When triclinic (C4H6O6)(C4H4N2) (P1) is calculated with HSE06, the calculated Eg is 4.37 eV. When Au2InAlS2Se2 (C2) (-1% biaxial strain in the (010) plane) is calculated with r²SCANh, the calculated Eg is 2.54 eV. When Ba3SrSc2Ta2O12 (P21/m) is calculated with an optimally tuned hybrid with spin-orbit coupling, the calculated Eg is 5.25 eV. When trigonal EuAl2Ge2 (P-3m1) is calculated with HSE06, the calculated Eg is 0.00 eV. We ran r²SCAN on monoclinic Rb2CdZn2GeTe6 (C2/c) and found that its calculated Eg is 0.78 eV. We ran DD-r²SCANH on trigonal SrZnSbH (P3m1) and found that its calculated Eg is 1.91 eV. We ran HSE06 on Cs2Cu(CO3)2 (Fdd2) and found that its calculated Eg is 3.62 eV. We ran r²SCAN+rVV10 on cubic CaAgBi (F-43m) and found that its calculated Eg is 0.00 eV. When hexagonal Pt2Ga2Te5 (P63/mmc) is calculated with r²SCAN+rVV10, the calculated Eg is 0.00 eV. When rhombohedral CsKInBi (R3m) (at 0.5 GPa) is calculated with HSE06, the calculated Eg is 0.65 eV. We ran HSE12 on monoclinic AuPS2 (Cm) and found that its calculated Eg is 1.20 eV. When MgCuPI (Pmm2) is calculated with r²SCAN, the calculated Eg is 0.00 eV. We ran HSE03 on CdHgZn3Se5 (Imm2) and found that its calculated Eg is 1.28 eV. When LiSmCu2P2 (P-3m1) is calculated with PBEsol, the calculated Eg is 0.00 eV. We ran r²SCAN on tetragonal Sr2Cu3Ga4Ge (P-4m2) and found that its calculated Eg is 0.00 eV. When tetragonal HfCoGe2 (P4/nmm) is calculated with HSE06, the calculated Eg is 0.00 eV.